First-principles data

| Crystal | Symmetry | Case | Theory | Remark | Result | observed |
|---|---|---|---|---|---|---|
| Ti3Zn5 | I4/mmm | - | DFT-r2SCAN | - | electronic DOS at the Fermi energy 0.40 per eV per atom | - |
| NaCuZrTe3 | Pnma | - | r²SCAN+rVV10 | - | formation enthalpy -0.87 eV atom⁻¹ | - |
| Sr2BiScO6 | P2_1/c | bismuth antisite on the scandium site, at the chemical potential limit most favorable to the defect | r²SCAN with HSE06 band edges | further charges may be stable | defect formation energy of the +2 charge state for EF at the valence band edge -3.45 eV; defect formation energy of the +1 charge state for EF at the valence band edge -1.28 eV; defect formation energy of the 0 charge state for EF at the valence band edge 0.88 eV | - |
| RbGdP4O12 | P2_1/c | - | DFT-r2SCAN | - | 300 K effective density of valence-band states NV 1.2e+21 cm⁻³; separation of the two highest valence bands in the VBM spin channel 0.00 eV; E_VBM − E_VBM(opposite spin) 0.03 eV | - |
| L12 Pt3Ag | - | [001] axis strained uniaxially by -0.8% | DFT-PBEsol | - | lowest zone-center optical phonon frequency (negative if imaginary) 122.8 cm-1 | - |
| Pd3ZnIn2 | P4/mmm | - | DFT-r2SCAN | - | K0 142 GPa | - |
| Fe2SeS3 | Pm | at 600 K | DFT-r2SCAN | - | frequency ω at which the normalized cumulative κL of 100 nm grains reaches 50% 150 cm-1; frequency ω at which the normalized cumulative κL of 100 nm grains reaches 90% 266 cm-1 | - |
| Cs2ZnSn3Se8 | P2_12_12_1 | lattice parameters and atomic positions from r2SCAN+rVV10 | CAM-B3LYP | - | calculated min. direct gap 4.50 eV | band gap = 2.12 eV (orthorhombic) |
| ScVGe | I4/mmm | - | DFT-r2SCAN | - | volume per atom 17.7 A^3/atom | - |
| Ba2RhPt3Ga4 | P-4m2 | - | DFT-r2SCAN | - | K0 91 GPa | - |
| P63/mmc Cr2AlC(0001) on P4/mmm FePt(100) | - | - | r²SCAN+rVV10 | - | closest atomic contact across the interface 2.38 Å | - |
| Rh5ZnB2 | Immm | - | DFT-r2SCAN | - | K0 230 GPa | - |